Simulation summary

- CaYSe2 in P4/mmm: PET-OMat-S (machine-learned potential) unit cell volume (4 atoms) 99.53 Å³
- Ca2Au7Sn2 in C2/m: DFT-r2SCAN unit cell volume 472.6 Å³, number of formula units Z 2